DFT results

DFT-r2SCAN gives Y2NbRh3 in R-3m a permittivity at 633 nm (ε1) of 0.63 and a permittivity at 633 nm (ε2) of 24. r2SCAN+rVV10 with HSE06 band edges gives SrS(100) deposited on BiOF(001) a valence offset (film less substrate) of 2.48 eV and a conduction offset (film less substrate) of 1.70 eV. r2SCAN + spin-orbit coupling gives KHgSb in P63/mmc (remark: The undoped crystal's own electrons and holes change the coefficient by 10 μV/K or more up to 10¹⁸ per cm³ at 300 K, up to 10²⁰ at 600 K and up to 10²⁰ at 900 K, and the second set's often at heavier doping and lower temperature too. Those values, of which some even have their sign reversed, hang on the gap, and on giving electrons and holes the same relaxation time. r2SCAN usually makes a gap too narrow. HSE06 gives these bands a gap of 0.29 eV) a undoped Seebeck coefficient (300 K) of -160 μV/K, a undoped Seebeck coefficient (600 K) of -116 μV/K and a undoped Seebeck coefficient (900 K) of -102 μV/K. DFT-HSE06 predicts that a sulfur dopant on an oxygen site in amorphous W25O75 (site average) (remark: this method failed its lab check; a learned potential made the glass; only 2 of 6 sites gave a value) has an effective correlation energy U (charge 0) of 2.13 eV.